Simulation summary

| Compound | Space group | Theory | Result |
|---|---|---|---|
| CrSn(SO4)2 | C2/m | r2SCAN+U | Cr 3d PDOS per atom integrated over occupied states 4.3; DOS-weighted average of E − E_VBM over occupied Cr 3d states -1.88 eV; Sn 5s PDOS per atom integrated over occupied states 1.9; DOS-weighted average of E − E_VBM over occupied Sn 5s states -5.85 eV; Sn 5p PDOS per atom integrated over occupied states 0.7; DOS-weighted average of E − E_VBM over occupied Sn 5p states -6.67 eV |
| PbVO2H2F3 | P-1, #2 | r2SCAN+U+rVV10 | Pb 6s PDOS per atom integrated over occupied states 1.9; DOS-weighted average of E − E_VBM over occupied Pb 6s states -6.34 eV; Pb 6p PDOS per atom integrated over occupied states 0.8; DOS-weighted average of E − E_VBM over occupied Pb 6p states -4.79 eV; V 3d PDOS per atom integrated over occupied states 3.0; DOS-weighted average of E − E_VBM over occupied V 3d states -2.19 eV |
| Pt3Mn | I4/mmm, #139 | r²SCAN | Mn 3d PDOS per atom integrated over occupied states 5.5; occupied Mn 3d band center relative to the Fermi level -3.06 eV; Pt 5d PDOS per atom integrated over occupied states 9.0; occupied Pt 5d band center relative to the Fermi level -3.43 eV |
| GaCoCuF6 | P-31c, #163 | r2SCAN+U | Ga 4p PDOS per atom integrated over occupied states 0.5; DOS-weighted average of E − E_VBM over occupied Ga 4p states -8.55 eV; F 2p PDOS per atom integrated over occupied states 5.6; DOS-weighted average of E − E_VBM over occupied F 2p states -7.21 eV |
| PtRhY2Si4 | Amm2, #38 | r²SCAN | Y 4d PDOS per atom integrated over occupied states 2.2; occupied Y 4d band center relative to the Fermi level -2.70 eV; Rh 4d PDOS per atom integrated over occupied states 8.4; occupied Rh 4d band center relative to the Fermi level -3.46 eV; Pt 5d PDOS per atom integrated over occupied states 8.9; occupied Pt 5d band center relative to the Fermi level -4.81 eV |
| AlTeS2 | R-3m | r²SCAN | Al 3p PDOS per atom integrated over occupied states 1.7; Te 5s PDOS per atom integrated over occupied states 2.0; occupied Te 5s band center relative to the Fermi level -11.33 eV; Te 5p PDOS per atom integrated over occupied states 3.8; occupied Te 5p band center relative to the Fermi level -3.22 eV; S 3p PDOS per atom integrated over occupied states 4.6 |
| Ga2Rh3Fe | P-3m1, #164 | r²SCAN | Fe 3d PDOS per atom integrated over occupied states 6.4; occupied Fe 3d band center relative to the Fermi level -4.12 eV; Rh 4d PDOS per atom integrated over occupied states 8.4; occupied Rh 4d band center relative to the Fermi level -3.26 eV; Ga 4s PDOS per atom integrated over occupied states 1.1; occupied Ga 4s band center relative to the Fermi level -8.07 eV |
| Cs2Se5 | C2/m, #12 | r2SCAN+rVV10 | Cs 5p PDOS per atom integrated over occupied states 6.0; DOS-weighted average of E − E_VBM over occupied Cs 5p states -8.48 eV; Se 4p PDOS per atom integrated over occupied states 4.4; DOS-weighted average of E − E_VBM over occupied Se 4p states -2.70 eV |